DFT results

compound	space group	theory	remark	result
Fe3Zr2Ge	P63/mmc	r²SCAN	-	net moment 4.58 μB/formula unit
TlPdSm	P-62m	GGA-PBEsol	4f moments left out	magnetic moment 0.00 μB/formula unit
MgHoSiH	P4/nmm	r²SCAN	4f moments left out	net moment per formula unit 0.00 μB
Ni2TmP2	I4/mmm	r²SCAN	other calculations of this phase find no net moment	magnetic moment 1.53 μB per formula unit
VMnCsCl6	P312	r²SCAN+rVV10	another spin order may be lower	magnetic moment 7.00 μB per formula unit
sodium yttrium bromide	P21/c	r²SCAN+rVV10	-	net moment per formula unit 0.00 μB
AlSrSiH	P3m1	r²SCAN	-	magnetic moment 0.00 μB per formula unit
OsNa2F7	Pnna	r²SCAN	the magnetic order is undecided	magnetic moment per formula unit 0.00 μB
CuSO4	Pnma	vdW-DF-cx	in its own antiferromagnetic order	net moment 0.00 μB/formula unit
GaTa2Hf2C3	R-3m	r²SCAN	-	net magnetisation per formula unit 0.00 μ_B
MnEuSbF	Pmmn	r²SCAN	-	net moment 0.00 μB/formula unit
SnTi2O6	Pbcn	r²SCAN	-	net magnetic moment 0.00 μB/formula unit
CuCrO(AsO4)	C2/c	r²SCAN+U	-	net moment per formula unit 2.0 μB
BaZnP2Se6	P21	GGA-PBEsol	-	total magnetic moment 0.00 μB per formula unit
CuNi2	I4/mmm	LDA (VWN)	other calculations of this phase find no net moment	total magnetic moment per formula unit 0.89 μB
Ni5Co	P2/m	r²SCAN	another spin order may be lower	magnetic moment 5.60 μB/formula unit
LiCaCuAl	F-43m	GGA-PBEsol	-	total spin moment 0.00 μB/formula unit
K2Li2NpS4	C2/m	r²SCAN	-	total magnetic moment 3.00 μB/formula unit
V2SrO5	Pmmn	HSE06	-	net magnetisation per formula unit 0.00 μ_B
CoPt4Cd	P4/mmm	r²SCAN	another spin order may be lower	total magnetic moment 2.86 μB/formula unit
Pt2CeB	P6222	r²SCAN	-	magnetic moment 1.01 μB per formula unit
RuFeSrO6	P-31m	r²SCAN	doubtful: the run may have ended in a false, metastable or unconverged electronic or spin state; another spin order may be lower	total magnetic moment 3.42 μB/formula unit
Ag2Lu2CaS5	C2/m	r²SCAN	-	total magnetic moment 0.00 μB/formula unit
GaCr	Pm-3m	r²SCAN	-	total magnetic moment 0.00 μB per formula unit